Simulation summary

Sn3CdO4 (Amm2, #38), +1% isotropic strain within the (001) plane; rVV10; lowest ω_opt(Γ) (< 0 if imaginary) 65.54 1/cm
AgAu5 (Cmmm, #65), +1% uniaxial deformation along [010], cell otherwise fixed; r2SCAN; lowest ω_opt(Γ) (< 0 if imaginary) 56.09 1/cm
AlIn2Sc (P4/mmm, #123); r2SCAN; lowest ω_opt(Γ) (< 0 if imaginary) 92.84 1/cm; ab-plane electron-phonon resistivity at room temperature 11.66 μΩ·cm; phonon-induced electrical resistivity in the c direction at room temperature 13.22 μΩ·cm; total EPC strength λ 0.365; average distance an electron travels between collisions at room temperature 11.71 nm
Al3Hf (Pm-3m, #221), pressurized to 12 GPa; r2SCAN; lowest ω_opt(Γ) (< 0 if imaginary) 236.0 1/cm
GaAg2YS4 (I-4, #82); r2SCAN; lowest ω_opt(Γ) (< 0 if imaginary) 27.81 1/cm
CeOsSi3 (I4mm); MACE-MPA-0 (machine-learned potential); lowest ω_opt(Γ) (< 0 if imaginary) 96.12 1/cm
Pd4Mo (I4/m, #87), +3% isotropic strain within the (001) plane; r2SCAN; lowest ω_opt(Γ) (< 0 if imaginary) 132.1 1/cm
Ca3WO6 (P21/c), +1.2% biaxial strain in the (100) plane; r2SCAN; lowest ω_opt(Γ) (< 0 if imaginary) 76.68 1/cm
vacancy-ordered double perovskite Cs2HfBr6 (Fm-3m), started as I4/m; r2SCAN; lowest ω_opt(Γ) (< 0 if imaginary) 31.61 1/cm; average electronic part of the relative permittivity 3.140; n_∞ (orientational average) 1.772; optical anisotropy Δn (n_e − n_o) 0.000
Ni5GeSn (P4/mmm, #123); PBEsol; lowest ω_opt(Γ) (< 0 if imaginary) 114.5 1/cm; ab-plane electron-phonon resistivity at room temperature 23.39 μΩ·cm; phonon-induced electrical resistivity in the c direction at room temperature 20.05 μΩ·cm; total EPC strength λ 0.156; average distance an electron travels between collisions at room temperature 9.481 nm
ScYSi2 (Amm2, #38), at the lattice parameters of YScGe2; SevenNet-0 (machine-learned potential); lowest ω_opt(Γ) (< 0 if imaginary) 101.5 1/cm
Ag3SO4F (P-43m, #215); PBEsol; lowest ω_opt(Γ) (< 0 if imaginary) 30.39 1/cm